First-principles data

Zn₇OsSm₁₆Sb₃₂ in #121
functional: r2SCAN+rVV10
cell volume V: 2980 Å³
number of formula units Z: 2

CoMoTiHf in #216
functional: r2SCAN
unit cell volume (16 atoms): 248.6 Å³

Ba2HfZrO6 in P4/mmm
functional: PBEsol
volume of the conventional unit cell: 144.4 Å³
number of atoms in the cell: 10
volume per atom: 14.44 Å³

MoBiO₄ in #14
functional: r2SCAN+rVV10
volume of the unit cell: 323.8 Å³
number of atoms in the cell: 24

Ag₄CaSb₂ in #166
functional: mBEEF
conventional cell volume (hexagonal axes): 473.1 Å³
number of formula units Z: 3
volume per atom: 22.53 Å³

GeSiS₄ in #82
functional: r2SCAN+rVV10
unit cell volume: 270.1 Å³
number of formula units Z: 2

α-Cu₂BaSe₂
functional: r2SCAN+rVV10
unit-cell volume (Z = 4): 425.8 Å³
volume per atom: 21.29 Å³

ZnC₂N₂S₂ in #12
functional: rVV10
volume of the conventional unit cell (Z = 2): 242.1 Å³
volume per atom: 17.29 Å³

AgAcOTe in #129
functional: vdW-DF-cx
cell volume V (8 atoms): 182.2 Å³

TlBiS2 in P21/c
functional: HSE06
unit cell volume (Z = 4): 481.6 Å³

Ga₂Zn₂Cu₇ in #44
functional: MACE-MPA-0 (machine-learned potential)
volume of the conventional unit cell (Z = 2): 292.8 Å³

ordered In₀.₅Ga₀.₅As in #156
functional: RPBE
unit-cell volume: 110.2 Å³
number of atoms in the cell: 4

In₂Cd₃GeO₈ in #8
functional: PBE
unit cell volume: 394.6 Å³
number of atoms in the cell: 28
volume per atom: 14.09 Å³

chalcopyrite ZnGeP₂
functional: r2SCANh
volume of the conventional unit cell (16 atoms): 317.6 Å³

PdIrFe₂ in #123
functional: PBE
volume of the unit cell: 54.30 Å³
number of formula units Z: 1

ReErSr₂O₆ in #225
functional: r2SCAN
volume of the unit cell (40 atoms): 556.4 Å³

TaScC₂ in #166
functional: r2SCAN
unit cell volume (hexagonal axes): 140.3 Å³
number of formula units Z: 3

Ru₂VZr in #123
functional: optB88-vdW
cell volume V (Z = 1): 62.03 Å³

Mo₄W₃Ta in #47
functional: HSE12s
volume of the unit cell (Z = 1): 126.2 Å³
volume per atom: 15.77 Å³

monoclinic LiBO₂
functional: SevenNet-l3i5 (machine-learned potential)
cell volume V: 159.4 Å³
number of formula units Z: 4

Ta2FeCo5B2 in P4/mbm
functional: r2SCAN
volume of the unit cell (Z = 2): 217.4 Å³

WIrRbO₆ in #74
functional: r2SCAN
unit cell volume: 528.1 Å³
number of atoms in the cell: 36

SnCdAs₂ in #55
functional: r2SCAN+rVV10
conventional cell volume: 453.0 Å³
number of formula units Z: 4
volume per atom: 28.31 Å³

In5GaN6 in P3m1
functional: LDA
unit cell volume (12 atoms): 175.2 Å³

Zr₂ScKO₆ in #121
functional: SevenNet-0 (machine-learned potential)
conventional cell volume (Z = 2): 264.9 Å³
volume per atom: 13.25 Å³

BaPbHfZrO6 in Cm
functional: HSE06
cell volume: 290.1 Å³
number of atoms in the cell: 20

Sn₄Mn₆MgAs₂ in #191
functional: r2SCAN
conventional cell volume: 247.8 Å³
number of formula units Z: 1

Ag₂Pt in #71
functional: r2SCAN
unit cell volume (6 atoms): 98.82 Å³

CrRbCs₂O₄ in #4
functional: r2SCAN
unit cell volume: 350.4 Å³
number of formula units Z: 2

wurtzite CdSe in #186
functional: RPBE+D3
volume of the unit cell (Z = 2): 117.1 Å³

Pd₃Ca₂Sb in #166
functional: r2SCAN+D3(BJ)
volume of the unit cell (hexagonal axes): 356.2 Å³
number of formula units Z: 3

Heusler TaRu2Al in Fm-3m
functional: PBE
unit cell volume (Z = 4): 236.4 Å³
volume per atom: 14.77 Å³